{"formula": "Co8Au", "sg": "I4/mmm", "xc": "MACE-MPA-0 (machine-learned potential)", "unit cell volume (18 atoms) [Å³]": 211.9, "volume per atom [Å³]": 11.77}
{"formula": "calcite-type ScBO3", "sg": "R-3c", "xc": "WC", "conventional cell volume (hexagonal axes) [Å³]": 298.4, "number of atoms in the cell": 30}